{"formula": "tetragonal Sm2Pd2In", "sg": "P4/mbm", "xc": "r²SCAN", "superconducting gap parameter Δ without local 4f moments [meV]": 0.088, "London penetration depth in the absence of 4f moments [nm]": 64, "superconducting coherence length without 4f magnetic moments [nm]": 750, "phonon-enhanced Sommerfeld coefficient [mJ/(K² mol of formula units)]": 9.9, "Fermi-level density of states g(E_F) summed over spin [per eV per atom]": 0.57, "plasma energy ħω_p [eV]": 3.8}